Computed values

formula & symmetry & system & functional & remark & result \\
\hline
C40 VSi2 & P6222 & +2.25% shear strain between [11-20] and [1-100] & r²SCAN & - & electronic density of states near the Fermi level (within about 0.2 eV) 0.544 states/eV per atom; elastic strain energy 3.409 meV atom⁻¹; shear stress σs 3.881 GPa \\
Al3Cu4Ag & P3m1 & - & MS2 & - & electronic density of states near the Fermi level (within about 0.2 eV) 0.305 states/eV per atom \\
TiSrH4 & R-3m & at 4 GPa & HSE06 & - & electronic density of states near the Fermi level (within about 0.2 eV) 0.180 states/eV per atom \\
Fe3Co3Pd2 & P4mm & at 6 GPa & r²SCAN & - & electronic density of states near the Fermi level (within about 0.2 eV) 0.449 states/eV per atom; spin polarization near the Fermi level -44.92 %; highest spin magnetic moment among all atomic sites 3.110 μ_B \\
AlCdPt2 & P4/mmm & - & MN15-L & - & electronic density of states near the Fermi level (within about 0.2 eV) 0.344 states/eV per atom \\
TbZnSn2 & P4/nmm & - & r²SCAN & - & electronic density of states near the Fermi level (within about 0.2 eV) 0.502 states/eV per atom; spin polarization near the Fermi level -24.10 %; highest spin magnetic moment among all atomic sites 6.030 μ_B \\
(110)-oriented Mo8Ti surface & I4/mmm & 13.3 Å film & rev-vdW-DF2 & doubtful & electronic density of states near the Fermi level (within about 0.2 eV) 0.798 states/eV per atom \\
Al5PdTb & P4/mmm & - & HSE06 & - & electronic density of states near the Fermi level (within about 0.2 eV) 0.262 states/eV per atom; spin polarization near the Fermi level -2.84 %; GH 67.43 GPa; Young's modulus (Voigt–Reuss–Hill average) 163.6 GPa; elastic stiffness coefficient c11 203.9 GPa; elastic stiffness coefficient c12 21.99 GPa \\
Cu2RhIrMo4 & P4/mmm & -4.5% biaxial strain in the (001) plane, other dimensions held & PBEsol & - & electronic density of states near the Fermi level (within about 0.2 eV) 0.946 states/eV per atom; elastic strain energy 120.0 meV atom⁻¹; ⟨σ∥⟩ (tension positive) -34.67 GPa \\
(110)-oriented Ti5Se4 surface & I4/m & 13.6 Å film & HSE06 & - & electronic density of states near the Fermi level (within about 0.2 eV) 0.469 states/eV per atom \\
InMnNb2 & P4/mmm & -1.5% biaxial strain in the (001) plane, other dimensions held & PBEsol & - & electronic density of states near the Fermi level (within about 0.2 eV) 0.745 states/eV per atom; mean Fermi velocity ⟨vF⟩ 3.484 10⁵ m/s; elastic strain energy 10.61 meV atom⁻¹; ⟨σ∥⟩ (tension positive) -6.746 GPa \\
Mo2CSi & P-6m2 & - & r²SCAN+SOC & - & electronic density of states near the Fermi level (within about 0.2 eV) 0.371 states/eV per atom; mean Fermi velocity ⟨vF⟩ 4.308 10⁵ m/s \\
TaZrN & P4/nmm & - & optPBE-vdW & - & electronic density of states near the Fermi level (within about 0.2 eV) 0.669 states/eV per atom \\
ordered Hf0.5Zr0.5Zn & Fm-3m & - & HSE06 & - & electronic density of states near the Fermi level (within about 0.2 eV) 0.245 states/eV per atom; mean Fermi velocity ⟨vF⟩ 3.344 10⁵ m/s \\
NiPdCaP2 & I-4m2 & - & WC & - & electronic density of states near the Fermi level (within about 0.2 eV) 0.429 states/eV per atom \\
Ti2WRu & Fm-3m & - & MS-B86bl & - & electronic density of states near the Fermi level (within about 0.2 eV) 0.941 states/eV per atom; mean Fermi velocity ⟨vF⟩ 4.806 10⁵ m/s \\
Ca2Au2AsBi & P3m1 & - & PBEsol & - & electronic density of states near the Fermi level (within about 0.2 eV) 0.105 states/eV per atom; GH 27.02 GPa; Young's modulus (Voigt–Reuss–Hill average) 71.01 GPa; elastic stiffness coefficient c11 118.4 GPa; elastic stiffness coefficient c12 73.95 GPa; elastic stiffness coefficient c13 41.06 GPa \\
GaZn2YMg & I-4m2 & on the lattice of MgYZn2Pb & SCAN & - & electronic density of states near the Fermi level (within about 0.2 eV) 0.475 states/eV per atom \\
In3Cd2ZnTa & C2/m & on the lattice of VZnCd2In3 & SOGGA & - & electronic density of states near the Fermi level (within about 0.2 eV) 0.246 states/eV per atom \\
IrLaAs & I4_1md & +2% biaxial strain in the (100) plane & revTPSS & - & electronic density of states near the Fermi level (within about 0.2 eV) 0.575 states/eV per atom \\
Zr3Mg & P-6m2 & - & HSE06 & - & electronic density of states near the Fermi level (within about 0.2 eV) 0.651 states/eV per atom; mean Fermi velocity ⟨vF⟩ 3.537 10⁵ m/s \\
FeCo2Ni2 & R3m & - & r²SCAN & - & electronic density of states near the Fermi level (within about 0.2 eV) 0.981 states/eV per atom; spin polarization near the Fermi level -73.57 %; highest spin magnetic moment among all atomic sites 2.761 μ_B \\
Au4BaAs2 & C2/m & - & PBEsol & - & electronic density of states near the Fermi level (within about 0.2 eV) 0.283 states/eV per atom \\
CrY2N & R-3m & - & MS-B86bl & - & electronic density of states near the Fermi level (within about 0.2 eV) 0.575 states/eV per atom; mean Fermi velocity ⟨vF⟩ 2.886 10⁵ m/s; spin polarization near the Fermi level 8.35 %; highest spin magnetic moment among all atomic sites 3.913 μ_B \\